Computed values

When ordered SiTe0.5S1.5 (P21/c) is calculated with Boltzmann equation in r2SCAN+rVV10, the share of the lattice thermal conductivity that is tunnelling between modes at 300 K by the Boltzmann equation in r2SCAN is 5.63 %, the ratio of the best direction's lattice thermal conductivity to the worst's at 300 K by the Boltzmann equation in r2SCAN is 12.48, the lattice thermal conductivity in its worst direction at 300 K by the Boltzmann equation in r2SCAN is 0.36 W/(m K), the mean width of the phonons, as a share of their frequency, at 300 K by the Boltzmann equation in r2SCAN is 1.11 % and the mean lattice thermal conductivity in r2SCAN with dispersion forces at 300 K is 2.3 W/(m K).
We ran Boltzmann equation in r2SCAN on FeB2 (Pnma) and found that its share of the lattice thermal conductivity that is tunnelling between modes at 300 K by the Boltzmann equation in r2SCAN is 0.40 %, its ratio of the best direction's lattice thermal conductivity to the worst's at 300 K by the Boltzmann equation in r2SCAN is 1.13, its lattice thermal conductivity in its worst direction at 300 K by the Boltzmann equation in r2SCAN is 50.58 W/(m K), its mean width of the phonons, as a share of their frequency, at 300 K by the Boltzmann equation in r2SCAN is 0.41 % and its mean lattice thermal conductivity at 300 K by the Boltzmann equation in r2SCAN is 53.07 W/(m K).
When Cd6GeO8 (Fm-3m) is calculated with Boltzmann equation in r2SCAN, the share of the lattice thermal conductivity that is tunnelling between modes at 300 K by the Boltzmann equation in r2SCAN is 7.89 %, the ratio of the best direction's lattice thermal conductivity to the worst's at 300 K by the Boltzmann equation in r2SCAN is 1.00, the lattice thermal conductivity in its worst direction at 300 K by the Boltzmann equation in r2SCAN is 5.01 W/(m K), the mean width of the phonons, as a share of their frequency, at 300 K by the Boltzmann equation in r2SCAN is 3.70 % and the mean lattice thermal conductivity in r2SCAN at 300 K is 5.01 W/(m K).
When zinc-blende BeS (F-43m) is calculated with Boltzmann equation in r2SCAN, the share of the lattice thermal conductivity that is tunnelling between modes at 300 K by the Boltzmann equation in r2SCAN is 0.50 %, the ratio of the best direction's lattice thermal conductivity to the worst's at 300 K by the Boltzmann equation in r2SCAN is 1.00, the lattice thermal conductivity in its worst direction at 300 K by the Boltzmann equation in r2SCAN is 149.78 W/(m K), the mean width of the phonons, as a share of their frequency, at 300 K by the Boltzmann equation in r2SCAN is 0.31 % and the mean lattice thermal conductivity in r2SCAN at 300 K is 150.0 W/(m K).
We ran Boltzmann equation in r2SCAN on Bi2Mg2Yb (P-3m1) and found that its share of the lattice thermal conductivity that is tunnelling between modes at 300 K by the Boltzmann equation in r2SCAN is 1.38 % and its mean width of the phonons, as a share of their frequency, in r2SCAN at 300 K is 1.0 %.
Measurements on ZnSe (F-43m) find a thermal conductivity of 18 W/(m K) (polycrystal, CVD). We ran Boltzmann equation in r2SCAN on zinc-blende ZnSe and found that its share of the lattice thermal conductivity that is tunnelling between modes at 300 K by the Boltzmann equation in r2SCAN is 1.00 %, its ratio of the best direction's lattice thermal conductivity to the worst's at 300 K by the Boltzmann equation in r2SCAN is 1.00, its lattice thermal conductivity in its worst direction at 300 K by the Boltzmann equation in r2SCAN is 19.70 W/(m K), its mean width of the phonons, as a share of their frequency, at 300 K by the Boltzmann equation in r2SCAN is 1.00 %, its mean lattice thermal conductivity at 300 K by the Boltzmann equation in r2SCAN is 19.70 W/(m K) and its mean lattice thermal conductivity in r2SCAN at 300 K in grains of 20 nm is 4.39 W/(m K).
When ReSmCs2N4 (P21/m) is calculated with Boltzmann equation in r2SCAN, the share of the lattice thermal conductivity that is tunnelling between modes at 300 K by the Boltzmann equation in r2SCAN is 9.59 %, the ratio of the best direction's lattice thermal conductivity to the worst's at 300 K by the Boltzmann equation in r2SCAN is 1.77, the lattice thermal conductivity in its worst direction at 300 K by the Boltzmann equation in r2SCAN is 0.93 W/(m K), the mean width of the phonons, as a share of their frequency, at 300 K by the Boltzmann equation in r2SCAN is 2.22 % and the mean lattice thermal conductivity in r2SCAN at 300 K is 1.41 W/(m K).
When Zn2GeS4 (I-42m) is calculated with Boltzmann equation in r2SCAN, the share of the lattice thermal conductivity that is tunnelling between modes at 300 K by the Boltzmann equation in r2SCAN is 0.65 %, the ratio of the best direction's lattice thermal conductivity to the worst's at 300 K by the Boltzmann equation in r2SCAN is 1.61, the lattice thermal conductivity in its worst direction at 300 K by the Boltzmann equation in r2SCAN is 10.41 W/(m K), the mean width of the phonons, as a share of their frequency, at 300 K by the Boltzmann equation in r2SCAN is 1.36 % and the mean lattice thermal conductivity in r2SCAN at 300 K is 12.54 W/(m K).